Simulation summary

sodium niobium sulfide NaNbS<sub>2</sub> (space group P6<sub>3</sub>/mmc)
functional: r2SCAN+rVV10
cell volume V: 141.4 Å³
number of atoms in the cell: 8
volume per atom: 17.67 Å³

Cu9Zn2Ge (space group P4/mmm)
functional: HISS
unit-cell volume: 149.4 Å³
number of formula units Z: 1